* HfTi₃Ir₄GeSb₃ (P-4m2): phonons alone in r2SCAN, at 300 K electron mean free path at 300 K 1.8 nm
* TbVB₄ (Pbam): phonons alone in PBEsol, at 300 K electron mean free path at 300 K 11.3 nm
* Li4Sn (R-3m): phonons alone in PBEsol, at 300 K electron mean free path at 300 K 7.9 nm